Simulation summary

- Ca6MgCd3Al2 (I4mm): DFT (PBEsol) polycrystalline longitudinal sound velocity 4.451 km/s, polycrystalline transverse sound velocity 2.657 km/s, Debye temperature (elastic) 293.5 K
- La2Ru3Pt (R-3m): SevenNet-0 (machine-learned potential) softest optical mode frequency at q = 0 (negative if unstable) -52.91 cm⁻¹
- VCoGe2 (P4/nmm), +1% biaxial strain in the (001) plane: HSE06 hybrid DFT density of states within about 0.2 eV of the Fermi energy 0.389 states/eV per atom, E_strained − E_unstrained 2.570 meV atom⁻¹, average in-plane normal stress (+ tensile, − compressive) 3.103 GPa
- melt-quenched amorphous tin zinc indium oxide (Zn/(Sn+Zn+In) = 0.36, In/(Sn+Zn+In) = 0.19): r2SCAN with HSE06's shift (remark: a learned potential made the glass) index of refraction at 633 nm 2.086
- Sb8S3 (R-3m): r2SCAN+rVV10 Re εr at 633 nm wavelength 18, optical dielectric constant (imaginary part, 633 nm) 32
- CsGd2Ag3Se5 (Cmcm): r2SCAN+rVV10 occupied Gd 4f band center relative to the valence band maximum -4.98 eV, Se 4p orbital occupancy per atom 4.8, occupied Se 4p band center relative to the valence band maximum -2.47 eV
- 6H-CaAlSi: r2SCAN meta-GGA Al 3p orbital occupancy per atom 2.5, Al 3p-band center vs. EF (occupied states) -3.51 eV, Si 3p orbital occupancy per atom 3.5, Si 3p-band center vs. EF (occupied states) -3.12 eV
- MgAu5Zn2 (Fmm2): r2SCAN meta-GGA density of states at the Fermi level with spin-orbit coupling 0.29 per eV per atom